DFT results

| Formula | Symmetry | Method | Absorption of a small sphere in water (400 to 700 nm) [μm²/μm³] | Absorption of a small sphere in water (700 to 1350 nm) [μm²/μm³] |
|---|---|---|---|---|
| La-Pt-Cu compound LaPt2Cu3 | Cmmm | r²SCAN | 16 | 4.3 |
| Ca-Ag-In compound Ca12Ag6In | Im-3 | r²SCAN | 43 | 6.7 |
| barium rhodium nitride (Ba2RhN) | P4/mmm | r2SCAN+rVV10 | 33 | 6.7 |
| ZrPt2Cu | Pmmn | r²SCAN | 12 | 4.8 |